Calculations on intermetallic La2Pt3ZnGa4 (space group #115) with r2SCAN meta-GGA yield a mean atoms-in-molecules (AIM) charge on La of 1.64 e, a mean atoms-in-molecules (AIM) charge on Pt of -1.44 e, a mean atoms-in-molecules (AIM) charge on Zn of -0.03 e and a mean atoms-in-molecules (AIM) charge on Ga of 0.27 e.
With r2SCAN meta-GGA, we obtain for SrRu4P3 (space group P4/mmm) an unscreened free-carrier plasma energy ħω_p of 4.21 eV, an unscreened plasma energy (minimum over polarisation directions) of 2.67 eV, a first (lowest) plasmon energy of 18.92 eV, a plasmonic figure of merit −ε′/ε″ at 633 nm of 0.10, a total solar absorptance of an opaque surface of 46 % and a daylight transmission at 10 nm thickness of 36 %.
With r2SCAN+rVV10 with HSE06 band edges, we obtain for RuAl(110) on LaAlO3(10−10) (rhombohedral perovskite structure) an n-type barrier height of 1.99 eV.
Calculations on electrons in CaAg2F8 (space group I422) with r2SCAN+SOC yield a thermoelectric power (TEP) at 900 K with doping of 1e+18 per cubic centimetre of -830 μV/K, a thermoelectric power (TEP) at 900 K with doping of 1e+19 per cubic centimetre of -633 μV/K, a thermoelectric power (TEP) at 900 K with doping of 1e+20 per cubic centimetre of -435 μV/K and a thermoelectric power (TEP) at 900 K with doping of 1e+21 per cubic centimetre of -237 μV/K.
Calculations on the zirconium sulfide ZrS (space group #129) with HSE06 hybrid DFT (remark: doubtful) yield a mean magnitude of the group velocity on the Fermi surface of 6.225 10⁵ m/s.
With r2SCAN meta-GGA, we obtain for NiGe on GaSb(001) an interfacial energy of 0.849 J m⁻².
Calculations on the strontium tin lead bromide Sr2SnPbBr8 (space group #12) with r2SCAN meta-GGA (remark: doubtful: it includes the strain energy of another functional's geometry) yield a formation energy per atom of -1.78 eV/atom.
With r2SCAN+rVV10, we obtain for CaZrO3(010)/Cu(100) (remark: this method missed its lab check) a film ε∞,zz (z along the surface normal) of 4.23.